Fr2CaCl4 [#139]
functional: PBE0
computed band gap: 6.79 eV

orthorhombic SiAs2
functional: HSE06
computed band gap: 1.50 eV

Ra2CdB6O12 [#148]
functional: HSE06
computed band gap: 6.04 eV

Na3Dy2BiTe6 [#12]
functional: HSE06
remark: 4f levels left out
computed band gap: 2.51 eV

Sr2MgAg3In4 [P-4m2]
functional: r2SCAN
computed band gap: 0.00 eV

Sc6ReO12 (11-20) surface [#148], 9.2 Å film
functional: HSE06
computed band gap: 1.86 eV

Cs5P5Se12 [#81], on the r2SCAN+rVV10 structure
functional: LC-ωPBE
computed band gap: 6.61 eV
measured: optical gap 2.17 eV (approximate absorption edge)

Sn3Pb2Si3 [Amm2], at 2 GPa
functional: HSE06
computed band gap: 0.00 eV

RbB3S5 [#1]
functional: HISS+SOC
computed band gap: 4.05 eV

Hf2Mo [#12]
functional: HSE06
computed band gap: 0.00 eV

LaIrF7 [#14]
functional: r2SCAN
computed band gap: 0.62 eV

ordered Hf0.5Ti0.5O3 [#6]
functional: HSE06+D3(BJ)
computed band gap: 3.90 eV